compound; symmetry; theory; volume [Å³/atom]
Br5Pu2Rb; I4/mcm; r²SCAN+rVV10; 30